{"compound": "Ni3InSnS2", "space_group": "R-3m", "method": "DFT (r2SCAN)", "elastic constant C11 [GPa]": 124, "elastic constant C12 [GPa]": 60.4, "elastic constant C13 [GPa]": 54.7, "elastic constant C33 [GPa]": 136, "elastic constant C44 [GPa]": 43.4, "elastic constant C14 [GPa]": -7.7}
{"compound": "Ba3IrO6", "space_group": "C2/m", "method": "GW (G0W0 from r2SCAN)", "calculated direct band gap [eV]": 1.87, "Z_VBM": 0.70, "QP weight at the CBM": 0.72}
{"compound": "Y4GeAsTe2", "space_group": "P2/m", "method": "r2SCAN+rVV10", "density of states at the Fermi energy including spin-orbit interaction [per eV per atom]": 0.26}
{"compound": "ordered Ba0.5Sr1.5PuN3", "space_group": "C2/m", "method": "DFT (r2SCAN)", "effective hole mass parallel to b [m_0]": 3.2, "effective hole mass along the ab-plane normal [m_0]": 3.6, "effective mass of holes in the a direction [m_0]": 6.9}